DFT results

Compound	Symmetry	Functional	Result
Pt2InGe2	C2/m, No. 12	r²SCAN	shortest Ge–Ge bond length 2.52 angstrom; minimum platinum–germanium bond distance d_min 2.53 angstrom; minimum platinum–indium bond distance d_min 2.82 angstrom
La2AuSn	Amm2	r²SCAN	minimum gold–tin bond distance d_min 3.03 angstrom; minimum lanthanum–gold bond distance d_min 3.20 angstrom
ordered Au3In0.5Al1.5	P21/m, No. 11	r²SCAN	minimum gold–aluminum bond distance d_min 2.51 angstrom; minimum gold–indium bond distance d_min 2.88 angstrom
NiMnSe4	P2/m, No. 10	r²SCAN+rVV10	minimum nickel–selenium bond distance d_min 2.39 angstrom; minimum manganese–selenium bond distance d_min 2.45 angstrom
Ca5YMg6	Immm, No. 71	r²SCAN	minimum yttrium–magnesium bond distance d_min 3.34 angstrom; minimum calcium–magnesium bond distance d_min 3.37 angstrom
layered double perovskite La2CuSnO6	-	r²SCAN	minimum copper–oxygen bond distance d_min 1.96 angstrom; minimum tin–oxygen bond distance d_min 2.04 angstrom; minimum lanthanum–oxygen bond distance d_min 2.36 angstrom
Zn3FeInO6	R3m, No. 160	r²SCAN+U	minimum iron–oxygen bond distance d_min 1.90 angstrom; minimum zinc–oxygen bond distance d_min 1.95 angstrom; minimum indium–oxygen bond distance d_min 2.19 angstrom
titanium (Ti)	Fm-3m, No. 225	r²SCAN	shortest Ti–Ti bond length 2.91 angstrom
La4Co2Sn	Cc	r²SCAN	minimum lanthanum–cobalt bond distance d_min 2.34 angstrom; minimum cobalt–tin bond distance d_min 2.65 angstrom
Ba3MnTi2O9	P-3m1	r²SCAN+U	minimum manganese–oxygen bond distance d_min 1.95 angstrom; minimum titanium–oxygen bond distance d_min 1.99 angstrom; minimum barium–oxygen bond distance d_min 2.79 angstrom
Na4Y3PaSe8	R-3m, No. 166	r²SCAN+rVV10	minimum yttrium–selenium bond distance d_min 2.87 angstrom; minimum protactinium–selenium bond distance d_min 2.90 angstrom; minimum sodium–selenium bond distance d_min 2.98 angstrom
LiSr2YTe4	P2/m, No. 10	r²SCAN+rVV10	minimum lithium–tellurium bond distance d_min 3.07 angstrom; minimum yttrium–tellurium bond distance d_min 3.07 angstrom; minimum strontium–tellurium bond distance d_min 3.29 angstrom